Hf5In2B8 (P-6m2)
functional: PBEsol
volume of the conventional unit cell: 183.9 Å³
number of formula units Z: 1
volume per atom: 12.26 Å³